Calculated properties

formula & symmetry & functional & absorption of a small sphere in water (400 to 700 nm) [μm²/μm³] & absorption of a small sphere in water (700 to 1350 nm) [μm²/μm³] \\
\hline
palladium bismuth antimonide (Pd$_{6}$BiSb$_{2}$) & P$\bar{6}$2m, no. 189 & DFT (r2SCAN) & 20 & 6.3 \\